## Ga₃AlPAs₃ [Pmm2], +3% equibiaxial strain in (001), other strain components zero
HSE06 results
calculated lowest direct band-gap energy E_dir: 1.392 eV

## CdZn3S4 [P-43m], interstitial Zn, in the growth that favours it most
r²SCAN with HSE06 band edges results
remark: further charges may be stable
defect formation energy at mid-gap: 1.63 eV